Crystal  Symmetry  System  Method  Remark  Result
bismuth(III) oxyiodide  -  2D sheet  SCAN  -  electron affinity (EA) 4.80 eV
Hf<sub>5</sub>Ru<sub>6</sub>Zn  Immm, #71  -  r2SCAN  -  mean Bader atomic volume of hafnium 12.6 Å3; mean Bader atomic volume of ruthenium 19.9 Å3; mean Bader atomic volume of zinc 12.7 Å3
Li<sub>3</sub>Ba<sub>2</sub>HgSb<sub>4</sub>  P-4m2, #115  -  r²SCAN+rVV10  -  mean Bader atomic volume of lithium 3.8 Å3; mean Bader atomic volume of barium 28.6 Å3; mean Bader atomic volume of mercury 28.9 Å3; mean Bader atomic volume of antimony 42.2 Å3
Mn<sub>2</sub>GeTe  Ima2, #46  -  r2SCAN  -  formation enthalpy -0.10 eV per atom
K3NaAg2P2  Pm  -  r²SCAN+rVV10  -  principal component of the electric field gradient at the sodium site -0.63 ×10²¹ V/m²; sodium electric field gradient (EFG) asymmetry parameter 0.69; unsigned quadrupole coupling constant (QCC) of Na 1.58 MHz; highest NQR transition frequency for Na 0.850 MHz; principal component of the electric field gradient at the silver site -22.6 ×10²¹ V/m²; silver electric field gradient (EFG) asymmetry parameter 0.25
Sc<sub>4</sub>AuC<sub>2</sub>S  P-6m2, #187  -  r2SCAN  -  reflectivity (450 nm) 49 %; reflectivity (550 nm) 50 %; reflectivity (633 nm) 46 %; reflectivity (650 nm) 45 %
TiCu4ZnIn2  P4/mmm  -  r2SCAN  -  mean Bader atomic volume of titanium 11.2 Å3; mean Bader atomic volume of copper 14.6 Å3; mean Bader atomic volume of zinc 13.4 Å3; mean Bader atomic volume of indium 17.9 Å3
zinc tantalate  C2, #5  +1.2% biaxial strain in the (001) plane  r2SCAN  doubtful  CBM effective mass 1.27 m_0